We ran r2SCAN+rVV10 and r2SCAN on cubic potassium thioarsenite (K$_{3}$AsS$_{3}$) (P2$_{1}$3) and found that its position of the strongest Raman peak is 360 cm^-1, its percentage share of the strongest Raman line in the spectrum's area is 31, its Raman scattering efficiency of the most intense mode is 310 ×10⁻⁹ per cm per sr, its Raman scattering efficiency dS/dΩ summed over all modes is 1000 ×10⁻⁹ per cm per sr and its directionally averaged high-frequency permittivity is 3.48.

When rhombohedral VMn$_{2}$GaO$_{6}$ (R3) (+0.8% equibiaxial strain in (0001)) is calculated with GGA-PBEsol, the cell volume per atom is 10.0 A^3/atom.

When monoclinic VCr$_{4}$Ga (C2/m) is calculated with r2SCAN + spin-orbit coupling, the V orbital magnetic moment (spin quantization axis along b) is -0.021 μ_B.

When orthorhombic YbCmS$_{3}$ (Cmcm) is calculated with r²SCAN, the unsigned on-site spin magnetic moment (Yb, w/ SOC) is 0.63 μ_B, the magnitude of the Cm spin magnetic moment with spin-orbit coupling is 6.52 μ_B and the net spin moment with SOC is 5.98 μB per formula unit.